First-principles data

La2YSbP [Pmc21] by vdW-DF-cx (remark: doubtful: it includes the strain energy of another functional's geometry) -> energy of mixing ΔE_mix (reference states: La2YSb2 and La2YP2, both in space group P4/mbm) 27.43 meV per atom